formula & symmetry & system & functional & remark & enthalpy of formation [eV atom⁻¹] \\
\hline
Cu3As0.25Sb0.75Se4 & I-42m & random alloy & r²SCAN & - & -0.22 \\
In₂Mg₆Zn & P6̄2m & - & r²SCAN+rVV10 & - & -0.11 \\
Co₂O₅Sb₂ & P2₁/c & - & r²SCAN+U+rVV10 & - & -1.29 \\
AgAuBaTe₂ & Cmme & - & PET-OMAD-S (machine-learned potential) & - & -0.64 \\
GaTb₃Te₂ & C2/m & - & r²SCAN & - & -1.34 \\
Co₅MnZn₆ & Immm & - & r²SCAN & - & -0.04 \\
AuLaSi & I4̄m2 & - & r²SCAN & - & -0.90 \\
Cl₂MnO₂Sr₂ & I4/mmm & - & LDA & doubtful: it includes the strain energy of another functional's geometry & -2.63 \\
SbVS4 & P2/m & sheet, 1 layer & r²SCAN+D3(BJ) & - & -0.56 \\
GePdTi & Pnma & - & PBEsol & - & -0.79 \\
IrTa₂W₂ & I4/mmm & - & LDA & - & -0.20 \\
Ga₄MgSn₃Sr₂ & P4̄m2 & - & r²SCAN & - & -0.34 \\